Computed values

formula  space group  theory  result
La₂Ru₂Cu  Immm, no. 71  r²SCAN  ΔE_hull 54 meV/atom; cohesive energy (E_coh) 5.02 eV atom⁻¹; electronic density of states at the Fermi level N(EF) 0.55 per eV per atom; Sommerfeld parameter γ from the bare DOS at EF 6.45 mJ/(mol K²); D_calc 8.61 g/cm³
Ni₂SeS  Cmm2, no. 35  r²SCAN  lattice vibrational entropy at 50 K 14.8 J/(mol K); lattice vibrational entropy at 100 K 42.8 J/(mol K); lattice vibrational entropy at 200 K 92.0 J/(mol K); lattice vibrational entropy at 298 K 126.8 J/(mol K); lattice vibrational entropy at 600 K 193.2 J/(mol K); lattice vibrational entropy at 1000 K 243.6 J/(mol K)